CuAu-I ordered GaInAs₂ in P4̄m2
functional: vdW-DF
unit cell volume: 114.2 Å³
number of formula units Z: 1

ordered BaTe₀.₇₅Se₀.₂₅ in Pm3̄m
functional: PBEsol
unit cell volume: 324.0 Å³
number of atoms in the cell: 8

InTa3O9 in P21/m
functional: r2SCAN
unit cell volume: 313.6 Å³
number of formula units Z: 2

NaPCrO4 in R-3
functional: PBE+U
unit cell volume (hexagonal axes, 42 atoms): 569.1 Å³
volume per atom: 13.55 Å³

Sn₃SeTe₂ in P3̄m1
functional: MACE-MPA-0 (machine-learned potential)
unit cell volume (Z = 1): 185.4 Å³

silica in P6₂22
functional: PBEsol
unit cell volume (9 atoms): 126.3 Å³
volume per atom: 14.04 Å³

wurtzite H₄NF
functional: HSE06
unit cell volume: 121.1 Å³
number of atoms in the cell: 12

GeSiO₄ in I4₁md
functional: PBE
unit cell volume: 215.4 Å³
number of formula units Z: 4

SnHgS2 in Pm
functional: LDA
unit cell volume (Z = 1): 84.70 Å³

bismuth(III) oxide in Pna2₁
functional: r2SCAN
unit cell volume (20 atoms): 339.0 Å³

CaMgGe2O6 in R-3
functional: PBEsol
unit cell volume (hexagonal axes, Z = 3): 368.4 Å³

CoSbAsO₆ in P3̄1c
functional: r²SCAN+U
unit cell volume (Z = 2): 193.7 Å³